When Cu2Au3 (C2/m) is calculated with DFT (r2SCAN), the E_above_hull is 23 meV/atom, the energy of cohesion is 3.64 eV/atom, the density of states at the Fermi energy is 0.28 per eV per atom, the unrenormalized Sommerfeld coefficient γ_0 is 3.25 mJ/(mol K²), the density ρ is 15.63 g cm⁻³ and the ΔE_f with SOC is -0.037 eV/atom.
When BaH6LiMn (P-6m2, hexagonal) is calculated with DFT (r2SCAN), the E_above_hull is 59 meV/atom, the energy of cohesion is 2.65 eV/atom, the density of states at the Fermi energy is 0.16 per eV per atom, the unrenormalized Sommerfeld coefficient γ_0 is 3.42 mJ/(mol K²) and the density ρ is 3.39 g cm⁻³.